Calculated properties

r²SCAN gives orthorhombic Mg$_2$Pt$_2$Zn (Immm, orthorhombic) a wavelength of the reflectance dip of 580 nm and a reflectivity at the dip wavelength of 44 %.

r²SCAN gives hexagonal CuIn (P6/mmm, hexagonal) a wavelength of the reflectance dip of 650 nm and a reflectivity at the dip wavelength of 69 %.